compound	space group	system	functional	result	lab value
monoclinic InVO4	C2/m, monoclinic	-	r2SCAN+rVV10	calculated density 4.64 g/cm^3; formation energy ΔE_cp relative to the most competing phases 26 meV atom⁻¹; E_coh per atom 5.45 eV atom⁻¹	InVO4 (phase not stated): density = 4.61 g/cm³ (crystalline phase)
Ga3Al2P2Bi3	R3m	-	r2SCAN+D4	density of states within about 0.2 eV of the Fermi energy 0.038 states/eV per atom	-
lanthanum copper oxide LaCuO3	Ama2, orthorhombic	temperature: 300 K	DFT-r2SCAN	frequency at which the normalised accumulated lattice thermal conductivity for 100 nm crystallites reaches 50% 80 1/cm; frequency at which the normalised accumulated lattice thermal conductivity for 100 nm crystallites reaches 90% 218 1/cm	-
GaB3N2Sb2	Pm, monoclinic	-	rev-vdW-DF2	calculated density 5.349 g/cm^3; mean NN distance 1.763 Å; unit-cell edge length a 4.721 Å; lattice parameter b 2.906 Å; c lattice constant 8.457 Å; lattice parameter β (conventional cell) 90.36 degrees	-